DFT results

Task: estimate the r2SCAN+U result for vanadium oxide (V4O7) (space group P-1).
Answer: maximum local moment m_max 1.43 Bohr magnetons, net magnetization 0.63 T and energy gain of the FM state over the most stable alternative spin configuration 6.8 meV per magnetic atom

Q: What does DFT-r2SCAN give for Mg2CoH4 (space group Fd-3m)?
A: The maximum local moment m_max is 1.37 Bohr magnetons, the net magnetization is 0.21 T, the abs(P(E_F)) is 78 % and the energy gain of the FM state over the most stable alternative spin configuration is 82 meV per magnetic atom.

Q: What does DFT-r2SCAN give for Hf5FeOs2O (space group P4/mmm) (remark: the magnetic order is undecided)?
A: The maximum local moment m_max is 1.19 Bohr magnetons, the net magnetization is 0.03 T, the abs(P(E_F)) is 32 % and the energy gain of the FM state over the most stable alternative spin configuration is -3 meV per magnetic atom.

Q: What does DFT-r2SCAN give for L12 Fe3Pt?
A: The maximum local moment m_max is 3.11 Bohr magnetons, the net magnetization is 2.08 T, the abs(P(E_F)) is 77 % and the energy gain of the FM state over the most stable alternative spin configuration is 118 meV per magnetic atom.
As measured, Fe3Pt (Pm-3m) has an ordered moment of 2.7 μB (ordered fcc, for Fe) and a saturation moment per atom of 2.24 μB (Cu3Au type, 0 K, ordered state).

Task: estimate the DFT-r2SCAN result for iron vanadium oxide (FeVO3) (space group C2/m).
Answer: maximum local moment m_max 3.53 Bohr magnetons, net magnetization 0.69 T and energy gain of the FM state over the most stable alternative spin configuration -52 meV per magnetic atom
Measurements on FeVO3 (phase not stated) find a saturation moment per atom of 0.03 μB (4.2 K, at 11 kG, weak net moment, vibrating coil magnetometer).

Q: What does DFT-r2SCAN give for Cr5B2P (space group I4/mcm) (remark: the magnetic order is undecided)?
A: The maximum local moment m_max is 1.29 Bohr magnetons, the net magnetization is 0.59 T and the abs(P(E_F)) is 13 %.

Task: estimate the r2SCAN+U result for zinc titanium oxide (Zn2Ti2O5) (space group P21/m) (remark: the magnetic order is undecided).
Answer: maximum local moment m_max 0.71 Bohr magnetons, net magnetization 0.24 T and energy gain of the FM state over the most stable alternative spin configuration 0.0 meV per magnetic atom

Task: estimate the DFT-r2SCAN result for chromium iron boride (Cr9FeB6) (space group I4/m).
Answer: maximum local moment m_max 1.99 Bohr magnetons, net magnetization 0.00 T, abs(P(E_F)) 0.00 % and energy gain of the FM state over the most stable alternative spin configuration -14 meV per magnetic atom

Task: estimate the DFT-r2SCAN result for gadolinium tungsten oxide (Gd2W4O15) (space group P21/c) (remark: the magnetic order is undecided).
Answer: maximum local moment m_max 6.87 Bohr magnetons, net magnetization 0.00 T and energy gain of the FM state over the most stable alternative spin configuration 0.0 meV per magnetic atom

Q: What does PBE0 give for Lu7Y8RuO16(O2)8 (space group Cm) (remark: the magnetic order is undecided)?
A: The maximum local moment m_max is 3.25 Bohr magnetons and the net magnetization is 0.10 T.

Task: estimate the DFT-r2SCAN result for HSiY2 (space group Cmcm).
Answer: maximum local moment m_max 0.09 Bohr magnetons, net magnetization 0.11 T and abs(P(E_F)) 59 %

Task: estimate the DFT-r2SCAN result for Sr2NiNbO6 (space group I4/m) (remark: the magnetic order is undecided).
Answer: maximum local moment m_max 0.92 Bohr magnetons, net magnetization 0.00 T, abs(P(E_F)) 0.00 % and energy gain of the FM state over the most stable alternative spin configuration -1 meV per magnetic atom

Task: estimate the r2SCAN+rVV10 result for nickel silicide (Ni5Si) (space group Cmmm).
Answer: maximum local moment m_max 0.46 Bohr magnetons, net magnetization 0.35 T, abs(P(E_F)) 53 % and energy gain of the FM state over the most stable alternative spin configuration 15 meV per magnetic atom

Task: estimate the DFT-r2SCAN result for cobalt nickel copper hydride (Co2Ni6Cu2H5) (space group P-3m1) (remark: the magnetic order is undecided).
Answer: maximum local moment m_max 2.03 Bohr magnetons, net magnetization 0.00 T, abs(P(E_F)) 0.00 % and energy gain of the FM state over the most stable alternative spin configuration -2.6 meV per magnetic atom

Q: What does r2SCAN+rVV10 give for Rb2Cr2Te2S (space group P2/m)?
A: The maximum local moment m_max is 3.38 Bohr magnetons, the net magnetization is 0.00 T and the energy gain of the FM state over the most stable alternative spin configuration is -42 meV per magnetic atom.

Q: What does DFT-r2SCAN give for Ti3CrC (space group C2/m)?
A: The maximum local moment m_max is 2.36 Bohr magnetons, the net magnetization is 0.00 T and the abs(P(E_F)) is 0.00 %.